[r²SCAN] zirconium monogermanide [#63]: bulk modulus B = 131 GPa
[r²SCAN] D8m pentatungsten trisilicide, As as a dilute alloying solute (remark: it replaces Si): E_sol at the solubility limit = 1.25 eV, solute misfit volume = 1.9 Å³ per solute atom
[HSE06] C₇H₉BO₃ [#14]: calculated band-gap energy = 4.62 eV
[r2SCAN+U] Mn₇O₄₈P₁₂Sb [#1]: Mn 3d electron count per atom (filled states) = 4.7, EF-referenced center of mass of the occupied Mn 3d partial DOS = -4.23 eV, Sb 5s electron count per atom (filled states) = 0.6, EF-referenced center of mass of the occupied Sb 5s partial DOS = -10.56 eV, Sb 5p electron count per atom (filled states) = 1.1, EF-referenced center of mass of the occupied Sb 5p partial DOS = -7.17 eV
[HSE06] Ba2Ti11O24 [P1]: calculated Eg (with SOC) = 4.36 eV
[LDA+U] L12 Pt₃Ti [#221]: DOS near EF (about ±0.4 eV) = 0.813 states/eV per atom
[r2SCAN+rVV10 with HSE06 band edges] bismuthinite (bismuth trisulfide), N_S center, site 4c at 0.21 0.25 0.31: ZPL of the conduction-band-to-defect transition (initial charge state 0) = 1.48 eV, average phonon energy for electron capture in charge state 0 = 20 meV
[a dielectric-dependent hybrid with spin–orbit coupling] La₀.₅Bi₀.₅Al₀.₅Lu₀.₅O₃/KNb₀.₂₅Ta₀.₇₅O₃ interface grown on SrTiO₃(001): valence band step from KNb0.25Ta0.75O3 to La0.5Bi0.5Al0.5Lu0.5O3 = 1.185 eV, calculated Eg(La₀.₅Bi₀.₅Al₀.₅Lu₀.₅O₃) = 3.650 eV, calculated Eg(KTa₀.₇₅Nb₀.₂₅O₃) = 3.551 eV
[r2SCAN+rVV10] Ca₂I₆Pb [#12]: lowest zone-centre optic mode frequency (negative when imaginary) = 22.93 1/cm
[r²SCAN] Au₂SbSc₅ [#140]: ε″ (interband, 0.5 eV) = 45, ε″ (interband, 0.75 eV) = 48, ε″ (interband, 1 eV) = 39, ε″ (interband, 1.25 eV) = 27, ε″ (interband, 1.5 eV) = 19, ε″ (interband, 2 eV) = 14
[r2SCAN with spin–orbit coupling] AsSb₃Te₆ [#11] (remark: The undoped crystal's own electrons and holes change the coefficient by 10 μV/K or more up to 10¹⁹ per cm³ at 300 K, up to 10²⁰ at 600 K and up to 10²⁰ at 900 K, and the second set's often at heavier doping and lower temperature too. Those values, of which some even have their sign reversed, hang on the gap, and on giving electrons and holes the same relaxation time. r2SCAN usually makes a gap too narrow. HSE06 gives these bands a gap of 0.28 eV): σ/τ (no doping, third principal direction, T = 300 K) = 0.12 ×10¹⁸ per Ω m s, σ/τ (no doping, third principal direction, T = 600 K) = 0.61 ×10¹⁸ per Ω m s, σ/τ (no doping, third principal direction, T = 900 K) = 1.4 ×10¹⁸ per Ω m s
[r2SCAN+rVV10] AuSnBi2 [P4/nmm]: real part of the relative permittivity at 633 nm = -17, imaginary part of the dielectric function at 633 nm = 27
[r2SCAN+U+rVV10] manganic chloride [#15]: m*e (∥ layers) = 7.8 m0, electron effective mass mn* (density of states) = 15 m0, CB effective density of states at 300 K = 1.5e+21 per cm³, energy offset of the next same-spin conduction band = 0.03 eV, hole eff. mass = 13 m0, in-plane mh* = 14 m0
[r2SCAN with HSE06 band edges] Ti₃Ga/AlGaSb₂(001) interface (remark: this method failed its lab check): n-type Schottky barrier = 0.60 eV, p-type Schottky barrier = 0.25 eV
[HSE06] ordered BeSn₀.₅Si₀.₅P₂ [#82]: calculated band-gap energy = 1.62 eV
[GGA-PBEsol] Nb₃Ni₅Sb₅ [#5], Ti_Nb center (site 1 of 2), 1 in 6 (remark: doubtful: it relaxed to a cell whose proportions differ from the given one's by over 8%): calculated maximum gap around the Fermi energy = 0.425 eV, calculated HOMO-LUMO gap = 0.000 eV
[HSEsol] Li2WO4 [R-3]: formation energy = -2.30 eV atom⁻¹ [lab value: formation enthalpy = -1604 kJ/mol, or -2.375 eV/atom (trigonal)]
[RPA+ on HSE06's orbitals] MgO, S migration by the interstitial mechanism, rock-salt, charge +2 (remark: this method missed its lab check): energy barrier for diffusion within the (1 1 1) plane = 0.59 eV
[HSE06] Ba₃Bi₂Se₆ [#12]: calculated minimum direct energy gap = 1.30 eV, calculated Eg (with SOC) = 0.89 eV
[OFR2] AlCoCu [#107], +1.5% uniaxial strain along [100], other dimensions held: DOS near EF (about ±0.2 eV) = 0.469 states/eV per atom, avg. Fermi velocity vF = 4.004 10⁵ m/s
[r²SCAN] Ni₃W [#139]: stiffness coefficient c11 = 360 GPa, stiffness coefficient c12 = 253 GPa, stiffness coefficient c13 = 215 GPa, stiffness coefficient c33 = 380 GPa, stiffness coefficient c44 = 155 GPa, stiffness coefficient c66 = 135 GPa
[DD-r2SCANH with spin-orbit coupling] O₈SnZr₃ [#1]: DD-r2SCANH minimum direct gap minus fundamental gap = 0.02 eV
[r²SCAN] Ge₂Na₂O₇Zr [#2], (1-10)-oriented surface, O termination above O and Na: perpendicular relaxation of the outermost oxygen atoms away from the slab's central plane = -0.71 Å
[PET-OMAD-S (machine-learned potential)] ordered Cs₀.₅Na₀.₅MgSb₀.₇₅As₀.₂₅ [#107]: formation energy = -0.55 eV atom⁻¹